compound & space group & system & theory & remark & result \\
\hline
cubic Ag1 Ti7 & No. 225 & - & N12 & - & electronic density of states near the Fermi level (within about 0.2 eV) 1.907 states/eV per atom \\
monoclinic Ba4 Br1 H4 I3 Se4 & No. 8 & - & HSE06 & doubtful: it includes the strain energy of another functional's geometry & heat of formation -1.4 eV/atom \\
ScAs3O9 & Cc & at 600 K & r2SCAN & - & single-grain lattice thermal conductivity κ_l (a axis, 100 nm grain) 1.2 W/m·K; κ_L along b in a single 100 nm grain 1.2 W/m·K; κ_L along c in a single 100 nm grain 1.1 W/m·K \\
C11b Cr2Al & I4/mmm & - & PET-OMat-S (machine-learned potential) & - & atomic volume 13 Å³/atom \\
Ta2Rh2InSb & I-42d & - & HSE06 + SOC & - & Seebeck coefficient S_a of the undoped material at 900 K -98 uV/K; intrinsic S_cc(600 K) -841 uV/K; intrinsic S_cc(900 K) -590 uV/K \\
ZnNiTe3O8 & C2 & - & r²SCAN+U shifted to the HSE06 gap & - & static index of refraction (electronic only) 2.04; electronic contribution to the dielectric constant 4.16; refractive index n (λ = 589 nm) 2.10; birefringence in the long-wavelength limit 0.132; optical birefringence at 589 nm 0.149; Abbe coefficient 26 \\
Al6Si5 & R-3c & -1.6% biaxial strain in the (0001) plane & r2SCAN & - & strain energy per atom 5.368 meV/atom; average in-plane stress (σ_xx + σ_yy)/2 (tensile > 0) -2.837 GPa \\
monoclinic O14 Pt1 Si2 Sr8 & No. 5 & - & r2SCAN & - & Froehlich coupling parameter of the electron polaron 10.4; ⟨ħω_LO⟩ 41 meV \\